Calculated properties

At the r²SCAN level, RuIr5B4 (space group C2/m, No. 12) shows a ruthenium electric field gradient (Vzz) of 3.29 ×10²¹ V/m², an asymmetry parameter η of the Ru EFG tensor of 0.56, a magnitude of the Ru quadrupole coupling constant of 36.6 MHz and a highest zero-field quadrupole resonance frequency of the Ru nuclei of 10.4 MHz.

According to r2SCAN+rVV10, TlYBr4 (space group C2/m, No. 12) has a thallium electric field gradient (Vzz) of -9.36 ×10²¹ V/m², an asymmetry parameter η of the Tl EFG tensor of 0.84, an yttrium electric field gradient (Vzz) of -6.42 ×10²¹ V/m² and an asymmetry parameter η of the Y EFG tensor of 0.62.

At the r²SCAN level, Y2AsO (space group R-3m, No. 166) shows an oxygen electric field gradient (Vzz) of -2.11 ×10²¹ V/m², an asymmetry parameter η of the O EFG tensor of 0.00, a magnitude of the O quadrupole coupling constant of 1.30 MHz and a highest zero-field quadrupole resonance frequency of the O nuclei of 0.391 MHz.

At the r²SCAN level, YAgGa (space group Imm2, No. 44) shows a silver electric field gradient (Vzz) of 13.9 ×10²¹ V/m², an asymmetry parameter η of the Ag EFG tensor of 0.09, a gallium electric field gradient (Vzz) of 5.56 ×10²¹ V/m², an asymmetry parameter η of the Ga EFG tensor of 0.06, a magnitude of the Ga quadrupole coupling constant of 23.0 MHz and a highest zero-field quadrupole resonance frequency of the Ga nuclei of 11.5 MHz.

At the r²SCAN level, Mg2NbRh3 (space group P4/mmm, No. 123) shows a magnesium electric field gradient (Vzz) of 0.08 ×10²¹ V/m², an asymmetry parameter η of the Mg EFG tensor of 0.00, a magnitude of the Mg quadrupole coupling constant of 0.392 MHz, a highest zero-field quadrupole resonance frequency of the Mg nuclei of 0.118 MHz, a niobium electric field gradient (Vzz) of 4.89 ×10²¹ V/m² and an asymmetry parameter η of the Nb EFG tensor of 0.00.

According to r2SCAN+rVV10, CaSe4Br6 (space group P-1, No. 2) has a calcium electric field gradient (Vzz) of -2.68 ×10²¹ V/m², an asymmetry parameter η of the Ca EFG tensor of 0.49, a magnitude of the Ca quadrupole coupling constant of 2.64 MHz and a highest zero-field quadrupole resonance frequency of the Ca nuclei of 0.552 MHz.

At the r²SCAN level, Mg8In5Ga (space group I-4) shows a gallium electric field gradient (Vzz) of 9.20 ×10²¹ V/m², an asymmetry parameter η of the Ga EFG tensor of 0.00, a magnitude of the Ga quadrupole coupling constant of 38.0 MHz and a highest zero-field quadrupole resonance frequency of the Ga nuclei of 19.0 MHz.

At the r²SCAN level, ScMn5Al7 (space group Imm2, No. 44) shows a scandium electric field gradient (Vzz) of 1.23 ×10²¹ V/m², an asymmetry parameter η of the Sc EFG tensor of 0.05, a magnitude of the Sc quadrupole coupling constant of 6.53 MHz and a highest zero-field quadrupole resonance frequency of the Sc nuclei of 1.40 MHz.